{"compound": "TlYSn2Cl8", "space_group": "P-1, triclinic", "method": "r2SCAN+rVV10", "ΔHf [eV atom⁻¹]": -1.67}
{"compound": "ordered Sn0.75Ge0.25S", "space_group": "Pm, monoclinic", "method": "r2SCAN+rVV10", "bulk elastic modulus [GPa]": 32}
{"compound": "LaZnPO", "space_group": "P4/nmm, tetragonal", "system": "Mg dopant on a La site, Δμ at the growth limit of lowest defect ΔHf", "method": "r2SCAN with HSE06 band edges", "energy of defect formation with the Fermi level at the gap centre [eV]": 1.41}
{"compound": "TiNiIrSn", "space_group": "I-4m2", "method": "PBEsol", "remark": "doubtful: differences from other cells or methods may come from unequal k-meshes, smearings or other settings", "lowest optical-branch frequency at the BZ center (negative for an imaginary mode) [cm⁻¹]": 124.3}
{"compound": "CdAu2GeTe4", "space_group": "I-42m, tetragonal", "method": "r²SCAN", "volume [A^3/atom]": 31.6}
{"compound": "Pd2InSb", "space_group": "P-6m2, hexagonal", "method": "HSE06", "calculated band gap with SOC [eV]": 0.00}
{"compound": "Pa3Ni4Si4", "space_group": "Immm, orthorhombic", "method": "r²SCAN", "maximum ρλ over the transport axes [×10⁻¹⁶ Ω m²]": 25.8}
{"compound": "film of tetragonal XeF2(110) on tetragonal Ba2HfS4(001)", "method": "r2SCAN+rVV10", "work of separation per unit area [J m-2]": 0.50, "shortest interatomic distance across the interface [angstrom]": 2.26, "interfacial dipole energy [eV]": 1.11}
{"compound": "ZnIn5Ga4", "space_group": "C2/m", "method": "r²SCAN", "unscreened plasma frequency [eV]": 7.45, "rms Fermi velocity ⟨v_F²⟩^(1/2) [×10⁵ m/s]": 11.1, "ρ0λ product [×10⁻¹⁶ Ω m²]": 10.3, "ωp,min [eV]": 6.89, "ωp,max [eV]": 8.04, "product of resistivity and electron mean free path along the most favourable axis [×10⁻¹⁶ Ω m²]": 9.02}
{"compound": "In2Ti2O7", "space_group": "C2/m, monoclinic", "system": "S dopant on an O site (2-fold site), on 1 of 21 sublattice sites", "method": "r²SCAN", "a-axis lattice constant [angstrom]": 6.760, "lattice constant b [angstrom]": 9.050, "lattice parameter c [angstrom]": 5.217, "average distance from the dopant site to its 2 nearest neighbors [angstrom]": 2.389, "relative variation of the volume per atom [%]": 2.675}
{"compound": "monoclinic SrBi2O4(100) on tetragonal HfO2(001), coincidence cell 2", "method": "r2SCAN+rVV10 with HSE06 band edges", "hole barrier from SrBi2O4 into HfO2 [eV]": 1.21, "electron barrier from HfO2 into SrBi2O4 [eV]": -1.56}
{"compound": "Zr2PdN", "space_group": "Cmcm, orthorhombic", "method": "r²SCAN", "maximum ρλ over the transport axes [×10⁻¹⁶ Ω m²]": 12.9}
{"compound": "C8H3BrO4Zn", "space_group": "P21/c, monoclinic", "method": "r2SCAN+rVV10", "C46 [GPa]": 5.3}
{"compound": "AgZn2GaO4", "space_group": "I-42m, tetragonal", "system": "Li dopant on a Zn site", "method": "r2SCAN with HSE06 band edges", "unpaired-electron count n_unp at a net charge of 0": 1, "unpaired-electron count n_unp at a net charge of -1": 0.00}
{"compound": "TiVMoMn", "space_group": "F-43m, cubic", "method": "r²SCAN", "N_3d(EF) of Ti in states/(eV·Ti atom)": 1.10, "N_3d(EF) of V in states/(eV·V atom)": 0.60, "N_4d(EF) of Mo in states/(eV·Mo atom)": 0.45, "N_3d(EF) of Mn in states/(eV·Mn atom)": 1.02}
{"compound": "ScW2Mo8", "space_group": "C2/m, monoclinic", "method": "r²SCAN", "CIELAB lightness L*": 82, "CIELAB a*": 0.00, "color parameter b*": 3, "CIELAB chroma C*": 3}
{"compound": "FeTiAsSe2", "space_group": "P21/m, monoclinic", "method": "r2SCAN+rVV10", "maximum local magnetic moment [μB]": 2.71, "saturation magnetization [T]": 0.00, "absolute DOS spin polarization at EF [%]": 0.00, "energy advantage of parallel spin alignment over the best alternative arrangement [meV per magnetic atom]": -166}
{"compound": "TiFeAs", "space_group": "P-62m", "method": "r²SCAN", "volume [A^3/atom]": 13.3}
{"compound": "CdMg6S7", "space_group": "R3m", "method": "PET-MAD-S 1.6+D3(BJ) (machine-learned potential)", "lowest optical-branch frequency at the BZ center (negative for an imaginary mode) [cm⁻¹]": 31.80}
{"compound": "YbRuB4", "space_group": "Pbam, orthorhombic", "method": "r²SCAN", "average QTAIM atomic volume of Yb [Å^3]": 12.5, "average QTAIM atomic volume of Ru [Å^3]": 13.7, "average QTAIM atomic volume of B [Å^3]": 8.3}
{"compound": "LiInW2O8", "space_group": "C2/c, monoclinic", "method": "r²SCAN", "frequency of the strongest IR mode [cm⁻¹]": 781, "highest infrared intensity among the vibrational modes [km/mol]": 2128, "total infrared intensity [km/mol]": 11757, "maximum polar LO phonon wavenumber [cm⁻¹]": 930}
{"compound": "Ba3Pb2MgO6", "space_group": "P-3m1, trigonal", "method": "r²SCAN", "formation energy relative to the convex hull [meV atom⁻¹]": 57, "atomization energy per atom [eV atom⁻¹]": 4.84, "crystallographic density Dx [g/cm³]": 7.19, "formation energy with SOC [eV atom⁻¹]": -2.271}
{"compound": "Hf2SiP3", "space_group": "P-4m2, tetragonal", "method": "r²SCAN", "ε2^inter(3 eV)": 17, "ε2^inter(5 eV)": 15}
{"compound": "LaRh6Si4", "space_group": "P-6m2, hexagonal", "method": "r²SCAN", "CIELAB lightness L*": 78, "CIELAB a*": 1, "color parameter b*": 4, "CIELAB chroma C*": 4}
{"compound": "Rb3RhF6", "space_group": "P-1, triclinic", "system": "Ti dopant on a Rh site, on 1 of 4 sublattice sites", "method": "N12", "total spin moment ms of the cell [μB]": 1.002, "highest spin moment of any atom [μB]": 0.811}
{"compound": "hexagonal MgB2", "system": "at T = 600 K", "method": "r²SCAN", "median phonon group velocity (heat-carrying modes, κ_max direction) [km s⁻¹]": 5.5, "median lifetime of phonons carrying heat along the best-conducting direction [ps]": 1.2}
{"compound": "HgAsP", "space_group": "R3m, rhombohedral", "method": "r2SCAN+rVV10 and r2SCAN", "frequency of the strongest Raman-active phonon [cm⁻¹]": 427, "percent area of the most intense Raman band": 54, "Raman efficiency of the strongest peak [×10⁻⁹ per cm per sr]": 8800, "total Raman scattering efficiency S [×10⁻⁹ per cm per sr]": 16000, "average electronic contribution to the dielectric constant": 13.04}
{"compound": "Cu2ZrTe3", "space_group": "C2/m", "system": "(100) surface", "method": "r2SCAN+rVV10", "surface energy γ [J m-2]": 0.41}
{"compound": "LaNi2Ga3", "space_group": "P6/mmm, hexagonal", "method": "r²SCAN", "lanthanum electric field gradient (Vzz) [×10²¹ V/m²]": 10.6, "asymmetry parameter of the electric field gradient at La": 0.00, "La quadrupolar coupling constant CQ (absolute value) [MHz]": 53.0, "highest La NQR frequency [MHz]": 11.4, "nickel electric field gradient (Vzz) [×10²¹ V/m²]": 0.70, "asymmetry parameter of the electric field gradient at Ni": 0.00}
{"compound": "amorphous Sb25Ge21Se54", "method": "r2SCAN+rVV10", "remark": "a learned potential made the glass; this method failed its lab check; its conductivities tend to be low", "Allen–Feldman thermal conductivity κAF at T = 600 K [W/(m K)]": 0.162}
{"compound": "BaPdHgIn", "space_group": "R3m, rhombohedral", "method": "r2SCAN+SOC", "calculated bandgap energy [eV]": 0.00}
{"compound": "suredaite (PbSnS3)", "system": "neutral Sn vacancy, Sn-rich limit", "method": "r2SCAN+rVV10", "ΔEf [eV]": 3.38}